With r2SCAN+U, we obtain for Co3Fe(PO4)4 (Pm) an energy above hull of 44 meV/atom and a density of 3.77 g/cm³.
Calculations on SrCaSb4 (Pm) with r2SCAN+rVV10 yield a quadrupole coupling size (Ca) of 0.960 MHz and a highest NQR line (Ca) of 0.205 MHz.
Calculations on BaMnPF (P4/nmm) with PBEsol+DMFT yield a largest lasting moment of a d shell in the paramagnet of 2.153 μB and a largest instantaneous moment of a d shell of 2.768 μB.
With r2SCAN with HSE06 band edges, we obtain for a tin vacancy defect (Vac_{Sn}) in Be2Sn2As3P (C2) a unpaired electrons (charge +1) of 1 and a unpaired electrons (charge 0) of 0.00.
Calculations on CsCdAsO4 (P21/m) with HSE06 yield a theoretical band gap of 4.4 eV.
With r2SCAN, we obtain for SrPtAs (I41md) a width of hyperbolic range of 0.00 eV and a mean interband ε2 from 800 to 2500 nm of 15.
With PBEsol, we obtain for Rh2MnGa (Fm-3m) (lattice parameters set to Co2MnGa values) a magnetic moment of 1.0 μB/atom.
With PBEsol, we obtain for Na3LiZn2Ge2Se8 (P1) (remark: doubtful: the cell and its end members may not have kept one structure) an energy of mixing from Li2ZnGeSe4 and Na2ZnGeSe4 in the Pc structure of 16.37 meV/atom.
Calculations on Na2BaNiH8 (P-3m1) with r2SCAN yield a theoretical least direct gap of 1.92 eV.
Calculations on Tm2Si2O7 (C2/m) with r2SCAN yield a field gradient Vzz (Si) of 2.10 ×10²¹ V/m² and a field gradient's asymmetry (Si) of 0.36.
With HSE06, we obtain for the (11-20) facet of YSeF (P63/mmc) (9.9 Å thick film) a surface electron affinity of 3.9 eV.
Calculations on a neutral O vacancy in CuAl3O6 (R3) with r2SCAN yield a change of the net moment by a vacancy of 0.00 μB.
With r2SCAN+rVV10 with HSE06 band edges, we obtain for a nitrogen vacancy defect (Vac_{N}) in C14H10N6S4Zn (P21212) (4c site at fractional coordinates (0.11, 0.05, 0.4), chemical potentials from the compound's predicted decomposition products) (remark: further charges may be stable) a formation energy with Fermi level in mid gap of 2.23 eV.
With r2SCAN + SOC, we obtain for MnAg2Au8 (C2/m) a spin magnetisation of 0.28 T.
With evGW0@r2SCAN, we obtain for Cu4SiGeS6 (P1) a theoretical band gap of 1.3 eV.
With r2SCAN, we obtain for CrFe3 (Pm-3n) a mean Bader charge (Cr) of 0.39 e and a mean Bader charge (Fe) of -0.13 e.
Calculations on Mg2CdZnSe4 (R3m) with PBEsol (remark: doubtful) yield a static dielectric constant of 9.
Calculations on CaY4Pd15 (P4/mmm) with r2SCAN yield a unscreened plasma energy of free electrons of 4.25 eV, a least unscreened plasma energy over polarisations of 4.06 eV, a lowest plasmon of 9.39 eV, a sunlight absorbed by an opaque piece of 51 %, a daylight through a 10 nm film of 22 % and a width of hyperbolic range of 0.00 eV.
Calculations on SrGe(BO3)2 (R-3) with r2SCAN yield a mean on site force constant (Sr) of 113 N/m, a mean on site force constant (Ge) of 438 N/m, a mean on site force constant (B) of 624 N/m and a mean on site force constant (O) of 355 N/m.
With r2SCAN+rVV10, we obtain for Sb8Te9 (R-3m) a states at the Fermi level of 0.011 per eV per atom.
With Boltzmann equation in r2SCAN+U, we obtain for Cu2Ta4O11 (C2221) a share of the lattice thermal conductivity that is tunnelling between modes at 300 K by the Boltzmann equation in r2SCAN+U of 48.00 %, a ratio of the best direction's lattice thermal conductivity to the worst's at 300 K by the Boltzmann equation in r2SCAN+U of 1.61, a lattice thermal conductivity in its worst direction at 300 K by the Boltzmann equation in r2SCAN+U of 1.25 W/(m K), a mean width of the phonons, as a share of their frequency, in r2SCAN+U at 300 K of 7.3 % and a mean lattice thermal conductivity in r2SCAN+U at 300 K of 1.53 W/(m K).
Calculations on LiMnVF6 (P321) (temp. 300 K) with r2SCAN+U yield a cubic forces at classical thermal displacements percent of harmonic of 20, a four phonon percent of heat carrying phonons scattering of 6 and a tunnelling percent of conductivity of 23.
With optB88-vdW, we obtain for MgAgCl3 (P-31m) ((11-20) plane strained biaxially by -1.2%) a theoretical band gap of 3.1 eV.
Calculations on KSb3O5 (P21/c) with HSE06 yield a theoretical band gap of 4.1 eV.
Calculations on CsLi2Br2Cl (Cmcm) with HSE06 yield a theoretical band gap of 6.0 eV.
Calculations on the (10-11) facet of D019 MoCo3 (outermost layer 2 Co, subsurface MoCo) with r2SCAN yield a work function of 4.6 eV.
With r2SCAN, we obtain for SrPdGe (I41md) a colour CIELAB (L*) of 77, a colour CIELAB (a*) of -3, a colour CIELAB (b*) of 3 and a colour CIELAB (C*) of 4.
Calculations on Al3AsSe3 (Cm) with r2SCAN+rVV10 shifted to the HSE06 gap yield a theoretical onset above band gap of 1.10 eV, an onset of direct absorption at 10 per μm of 3.92 eV, a direct absorption at 589 nm of 0.023 per μm and an efficiency of an ideal solar cell 0.5 μm thick by direct absorption of 5.2 %.
With r2SCAN, we obtain for YPd6Cd5 (P2/m) a volume of 18 Å³/atom.
With HSE06, we obtain for selenium-site fluorine (F_{Se}) in Tb3CuSiSe7 (P63) (direct coordinates 0.1 0.58 0.74, Wyckoff symbol 6c) (remark: 4f levels left out) a transition level above valence band (+1/-1) of 1.81 eV and a transition level below conduction band (+1/-1) of 0.54 eV.
With r2SCAN, we obtain for Na4Mn3PaSe8 (R-3m) a states at Fermi level with spin-orbit coupling of 0.21 per eV per atom.
Calculations on BaPu2Cl8 (P-1) with r2SCAN+rVV10 yield a volume of 26 Å³/atom.